Calculated properties

| Compound | Symmetry | System | Functional | Remark | Result |
|---|---|---|---|---|---|
| zircon VDyO4 | - | - | r2SCAN | - | energy of formation -3.32 eV per atom |
| Sr3Zn8 | Immm | - | r2SCAN | - | electrons per atom (filled shells, Zn 3d) 10; band centre from the Fermi level (filled shells, Zn 3d) -7.38 eV |
| ScY | Pmma | - | r2SCAN | - | electrons per atom (filled shells, Y 4d) 2.2; band centre from the Fermi level (filled shells, Y 4d) -1.07 eV; electrons per atom (filled shells, Sc 3d) 1.7; band centre from the Fermi level (filled shells, Sc 3d) -0.89 eV |
| Sn2Ca5As6 | Pbam | O_As, site 4h at 0.07 0.39 0.5 | HSE06 | - | transition level above valence band (+1/0) 0.80 eV; transition level below conduction band (+1/0) 0.00 eV |
| Rb2HI | R-3m | - | r2SCAN+rVV10 | - | energy above hull 45 meV/atom; cohesive energy 2.31 eV/atom; density 3.33 g/cm³; formation energy with spin-orbit coupling -0.943 eV/atom |
| ErNa2SbTe4 | P2/m | - | r2SCAN+rVV10 | 4f levels left out | energy above hull 4 meV/atom; density 5.68 g/cm³; formation energy with spin-orbit coupling -1.024 eV/atom |
| L12 Pt3Ga | Pm-3m | - | r2SCAN | - | field gradient Vzz (Ga) 0.00 ×10²¹ V/m² |
| Ru2TaMg | Fm-3m | - | N12 | - | reflectance at 589 nm 51.20 %; refractive index at 589 nm 3.949; extinction coefficient at 589 nm 2.807; refractive index at 193 nm 1.010; extinction coefficient at 193 nm 2.655 |
| WMoO6 | P21/c | (010) surface | r2SCAN | - | surface energy 0.41 J/m² |
| Ni2CuSb | I4/mmm | - | r2SCAN | - | field gradient Vzz (Ni) -0.19 ×10²¹ V/m²; field gradient's asymmetry (Ni) 0.00; quadrupole coupling size (Ni) 0.728 MHz; highest NQR line (Ni) 0.364 MHz; field gradient Vzz (Cu) 0.03 ×10²¹ V/m²; field gradient Vzz (Sb) 0.00 ×10²¹ V/m² |
| SnSrK2Te4 | I-42m | - | r2SCAN | - | lowest optical phonon at the zone centre (negative if imaginary) 50.04 cm⁻¹ |
| TiV5P6O24 | P1 | - | r2SCAN+U | - | mean Bader charge (Ti) 2.47 e; mean Bader charge (V) 1.98 e; mean Bader charge (P) 3.91 e; mean Bader charge (O) -1.49 e |
| KN2SO2F5 | P21/m | - | HSE06 | - | calculated layer band gap 5.50 eV |
| MoCaSr2O6 | P21/c | Tm_Ca | r2SCAN with HSE06 band edges | further charges may be stable; Its formation energy is below zero at every Fermi level, so either the crystal takes up this defect in bulk, or a competing phase that would limit it isn't listed | zero phonon line (hole capture at charge 0) 3.18 eV; relaxation energy (hole capture at charge 0) 0.76 eV; mean phonon energy (hole capture at charge 0) 76 meV; lower bound on the Huang Rhys factor (hole capture at charge 0) 10.0; classical barrier to nonradiative capture (hole capture at charge 0) 1.91 eV; emission peak if radiative (hole capture at charge 0) 2.42 eV |
| Cu3Mo4Y2C3 | C2/c | - | r2SCAN | - | resistivity times mean free path along worst axis 36.3 ×10⁻¹⁶ Ω m² |
| V2KCs2F7 | I4/mmm | - | r2SCAN+U | - | electron density of states mass 0.50 m_e; effective density of conduction states at 300 K 9e+18 per cm³; distance to the next conduction band of its spin 0.12 eV; hole density of states mass 42 m_e; effective density of valence states at 300 K 6.8e+21 per cm³; distance to the next valence band of its spin 0.00 eV |